Computed values

crystal & symmetry & case & functional & remark & result \\
\hline
HfZr$_{2}$CN$_{2}$ & No. 156 & - & DFT-PBEsol & - & lowest optical phonon frequency at Γ (imaginary shown as negative) 125.6 cm⁻¹; basal-plane resistivity due to electron-phonon scattering at room temperature 13.70 μΩ cm; phonon-limited resistivity along the c axis at room temperature 13.72 μΩ cm; EPC constant λ 0.585; electron mean free path λ (300 K) 6.834 nm \\
KInS$_{2}$ & No. 166 & - & DFT-r2SCAN & - & ρ 3.77 g cm⁻³; decomposition energy (negative if stable) 34 meV/atom; cohesion energy 3.42 eV/atom \\
TiSnSe$_{4}$ & No. 10 & ultrathin sheet, thickness of 2 layers & DFT (LDA) & doubtful: it includes the strain energy of another functional's geometry & cleavage energy E$_{cl}$ 0.2 J/m2 \\
Y$_{2}$Fe$_{6}$Be$_{11}$ & No. 166 & non-spin-polarized & DFT-r2SCAN & - & volume per atom 11 Å³/atom \\